Within r²SCAN, Ca2ZnN [Cmcm, no. 63] is found to have a G of 18.5 GPa, a Young's modulus of 49.1 GPa, a Poisson ratio (ν) of 0.33, a D_calc of 3.25 g/cm3, a B of 44.6 GPa and a universal anisotropy index (5G_V/GR + KV/KR − 6) of 5.8.
Ti2O3 (titanium(III) oxide) [Immm, no. 71] was studied in r2SCAN+U, where its G equals 81.3 GPa, its Young's modulus equals 213 GPa, its Poisson ratio (ν) equals 0.31, its D_calc equals 4.23 g/cm3, its B equals 183 GPa and its universal anisotropy index (5G_V/GR + KV/KR − 6) equals 1.6. In experiments on Ti2O3 (corundum, R-3c), the density is 4.49 g/cm³. In experiments on Ti2O3 (α-Al2O3 type, R-3c), the shear modulus is 94.51 GPa (296 K, Hill average of single-crystal constants, ultrasonic pulse), the Poisson's ratio is 0.303 (300 K, Hill average of single-crystal constants, ultrasonic pulse) and the bulk modulus is 206.44 GPa (296 K, isothermal, Hill average of single-crystal constants, ultrasonic pulse).
Within r2SCAN+rVV10, Ge2BrF3 [P212121, no. 19] is found to have a G of 7 GPa and a Young's modulus of 17 GPa.
Within r²SCAN, Ti5Al2Sn [I4/mmm, no. 139] is found to have a G of 69.9 GPa, a Young's modulus of 175 GPa, a Poisson ratio (ν) of 0.25, a D_calc of 5.03 g/cm3, a B of 116 GPa and a universal anisotropy index (5G_V/GR + KV/KR − 6) of 1.3.
Within r²SCAN, K2PbF6 (potassium hexafluoroplumbate) [P-3m1, no. 164] is found to have a G of 14.9 GPa, a Young's modulus of 38.5 GPa, a Poisson ratio (ν) of 0.29, a D_calc of 4.63 g/cm3, a B of 30.1 GPa and a universal anisotropy index (5G_V/GR + KV/KR − 6) of 0.13.
Within r2SCAN+rVV10, (H3O)CdCl3 [Pnma] is found to have a G of 6.9 GPa, a Young's modulus of 18.1 GPa, a Poisson ratio (ν) of 0.31, a D_calc of 2.99 g/cm3, a B of 14.9 GPa and a universal anisotropy index (5G_V/GR + KV/KR − 6) of 1.0.
Within r²SCAN, CaZn2GaGe [Imm2, no. 44] is found to have a G of 43.9 GPa, a Young's modulus of 108 GPa, a Poisson ratio (ν) of 0.23, a D_calc of 5.54 g/cm3, a B of 66.0 GPa and a universal anisotropy index (5G_V/GR + KV/KR − 6) of 0.14.
YMnTe3 [P21/m, no. 11] was studied in r2SCAN+rVV10, where its G equals 24.2 GPa, its Young's modulus equals 62.8 GPa, its Poisson ratio (ν) equals 0.30, its D_calc equals 6.21 g/cm3, its B equals 50.5 GPa and its universal anisotropy index (5G_V/GR + KV/KR − 6) equals 0.21.
Within r²SCAN, AgB2O4 [I-42d, no. 122] is found to have a G of 92.1 GPa, a Young's modulus of 234 GPa, a Poisson ratio (ν) of 0.27, a D_calc of 4.66 g/cm3, a B of 170 GPa and a universal anisotropy index (5G_V/GR + KV/KR − 6) of 0.24.
ScRu2RhC [P4/mmm] was studied in r²SCAN, where its G equals 143 GPa, its Young's modulus equals 361 GPa, its Poisson ratio (ν) equals 0.26, its D_calc equals 9.01 g/cm3, its B equals 248 GPa and its universal anisotropy index (5G_V/GR + KV/KR − 6) equals 0.17.
NiSi16N31 [R3, no. 146] was studied in r²SCAN, where its G equals 310 GPa and its Young's modulus equals 708 GPa.
La3Si2O8F [C2/c, no. 15] was studied in r²SCAN, where its G equals 44.6 GPa, its Young's modulus equals 118 GPa, its Poisson ratio (ν) equals 0.33, its D_calc equals 5.19 g/cm3, its B equals 108 GPa and its universal anisotropy index (5G_V/GR + KV/KR − 6) equals 0.35.
Within r²SCAN, LiEuIrH6 [F-43m, no. 216] is found to have a G of 9.9 GPa, a Young's modulus of 27.7 GPa, a Poisson ratio (ν) of 0.39, a D_calc of 6.33 g/cm3, a B of 42.8 GPa and a universal anisotropy index (5G_V/GR + KV/KR − 6) of 5.0.
CsMgF3 (cesium magnesium fluoride) [Pm-3m, no. 221] was studied in r²SCAN, where its G equals 42.8 GPa, its Young's modulus equals 107 GPa, its Poisson ratio (ν) equals 0.25, its D_calc equals 4.82 g/cm3, its B equals 72.9 GPa and its universal anisotropy index (5G_V/GR + KV/KR − 6) equals 0.49.
PbMgCd4O2(OH)6F4 [Pm, no. 6] was studied in r2SCAN+rVV10, where its G equals 34 GPa and its Young's modulus equals 93 GPa.
Within r2SCAN+rVV10, SmAg3Te3 [R-3, no. 148] is found to have a G of 15 GPa and a Young's modulus of 40 GPa.
Sc5P4Se [I4/m, no. 87] was studied in r²SCAN, where its G equals 71 GPa and its Young's modulus equals 173 GPa.
Within r²SCAN, La4Sn5Si2 [P2/m, no. 10] is found to have a G of 34.0 GPa, a Young's modulus of 86.3 GPa, a Poisson ratio (ν) of 0.27, a D_calc of 6.48 g/cm3, a B of 61.7 GPa and a universal anisotropy index (5G_V/GR + KV/KR − 6) of 0.36.
Within r²SCAN, ScTi2Rh3 [P4/mmm] is found to have a G of 53.3 GPa, a Young's modulus of 144 GPa, a Poisson ratio (ν) of 0.36, a D_calc of 8.07 g/cm3, a B of 167 GPa and a universal anisotropy index (5G_V/GR + KV/KR − 6) of 0.18.
Mg2Pt3In2 [R-3m] was studied in r²SCAN, where its G equals 48.7 GPa, its Young's modulus equals 129 GPa, its Poisson ratio (ν) equals 0.32, its D_calc equals 11.1 g/cm3, its B equals 118 GPa and its universal anisotropy index (5G_V/GR + KV/KR − 6) equals 0.14.
L10-ordered MnGa was studied in r2SCAN+rVV10, where its G equals 70 GPa and its Young's modulus equals 173 GPa.
PdSe [P42/mbc] was studied in r²SCAN, where its G equals 25 GPa and its Young's modulus equals 68 GPa.
NiInBi [F-43m, no. 216] was studied in r²SCAN, where its G equals 29.6 GPa, its Young's modulus equals 79.3 GPa, its Poisson ratio (ν) equals 0.34, its D_calc equals 9.78 g/cm3, its B equals 82.0 GPa and its universal anisotropy index (5G_V/GR + KV/KR − 6) equals 0.51.
Within r²SCAN, Hf4C3As [P63/mmc, no. 194] is found to have a G of 151 GPa, a Young's modulus of 366 GPa, a Poisson ratio (ν) of 0.21, a D_calc of 12.1 g/cm3, a B of 209 GPa and a universal anisotropy index (5G_V/GR + KV/KR − 6) of 0.06.